First-principles data

## Am3Si6N11 (P4bm)
r2SCAN meta-GGA results
unit cell volume (Z = 2): 490.0 Å³

## bixbyite In2O3 (Ia-3)
DFT (PBE) results
unit cell volume: 1089 Å³
number of atoms in the cell: 80

## VZrC2 (R-3m)
DFT (PBE) results
unit cell volume (hexagonal axes): 131.3 Å³
number of formula units Z: 3

## Cr4Ni (Fmmm)
DFT (PBEsol) results
unit cell volume: 219.6 Å³
number of atoms in the cell: 20

## BaY2Ni4Ga2 (C2/m)
r2SCAN meta-GGA results
unit cell volume (18 atoms): 344.2 Å³
volume per atom: 19.12 Å³

## BaLuPd2P2 (P63/mmc)
r2SCAN meta-GGA results
unit cell volume (Z = 2): 253.3 Å³

## CdN6 (C2)
PET-OMat-S (machine-learned potential) results
unit cell volume: 453.8 Å³
number of formula units Z: 4

## Pb2WO5 (Cc)
r2SCAN meta-GGA results
unit cell volume: 485.1 Å³
number of atoms in the cell: 32
volume per atom: 15.16 Å³

## Nb2TiC3 (P-3m1)
DFT (PBE) results
unit cell volume: 65.47 Å³
number of atoms in the cell: 6
volume per atom: 10.91 Å³

## Rh3NiCu2 (P4mm)
PET-OMat-S (machine-learned potential) results
unit cell volume (Z = 1): 77.30 Å³
volume per atom: 12.88 Å³

## Ba2InSe4 (P-1)
r2SCAN+rVV10 results
unit cell volume: 884.0 Å³
number of formula units Z: 4

## Ti3MoCN (C2)
PET-MAD-S 1.6 (machine-learned potential) results
unit cell volume: 151.6 Å³
number of formula units Z: 2
volume per atom: 12.63 Å³

## BaSrCa2As2O (I4mm)
SevenNet-l3i5 (machine-learned potential) results
unit cell volume: 367.4 Å³
number of atoms in the cell: 14

## NaLaHf2O6 (P4/mmm)
LAK results
unit cell volume (10 atoms): 137.8 Å³

## Ba2GaSbS5 (Pnma)
r2SCAN+rVV10 results
unit cell volume (36 atoms): 965.2 Å³

## Ta4V4AlSn3 (P2/m)
r2SCAN meta-GGA results
unit cell volume (Z = 1): 202.5 Å³

## Li2BiNpSe4 (P2/m)
r2SCAN meta-GGA results
unit cell volume: 196.5 Å³
number of atoms in the cell: 8
volume per atom: 24.56 Å³

## TaNbGe4 (C2/m)
r2SCAN meta-GGA results
unit cell volume: 194.1 Å³
number of formula units Z: 2

## SnSi2 (P6/mmm)
optB86b-vdW results
unit cell volume: 60.79 Å³
number of atoms in the cell: 3
volume per atom: 20.26 Å³

## Tl2PbSb (P4/nmm)
r2SCAN meta-GGA results
unit cell volume: 249.3 Å³
number of atoms in the cell: 8
volume per atom: 31.16 Å³

## TaMn2 (P63/mmc)
OFR2 results
unit cell volume (12 atoms): 155.4 Å³

## Ca4PtGa12 (Im-3m)
r2SCAN meta-GGA results
unit cell volume: 651.8 Å³
number of atoms in the cell: 34
volume per atom: 19.17 Å³

## Sc2O3 (C2/m)
rigid-ion Morse (force field) results
unit cell volume: 243.7 Å³
number of formula units Z: 4

## AgIn3As2Se2 (P-4m2)
HSE06 hybrid DFT results
unit cell volume: 227.3 Å³
number of atoms in the cell: 8
volume per atom: 28.41 Å³